First-principles data

## Sc2NiGe (space group #11)
r2SCAN results
electrons per atom (filled shells, Sc 3d): 1.8
band centre from the Fermi level (filled shells, Sc 3d): -1.91 eV
electrons per atom (filled shells, Ni 3d): 8.9
band centre from the Fermi level (filled shells, Ni 3d): -2.05 eV
electrons per atom (filled shells, Ge 4s): 1.5
band centre from the Fermi level (filled shells, Ge 4s): -8.92 eV

## YGaCO (space group #166)
DD-RSH-CAM results
computed band gap: 1.71 eV

## HfNi3Zn9 (space group C2/m)
r2SCAN results
mean Bader basin volume (Hf): 15.3 Å³
mean Bader basin volume (Ni): 12.8 Å³
mean Bader basin volume (Zn): 13.5 Å³

## Li8N2Se (space group #109)
r2SCAN results
powder d: 1.84 pm/V
largest d with pump and harmonic polarised alike: 4.41 pm/V
Miller ratio: 0.029 pm/V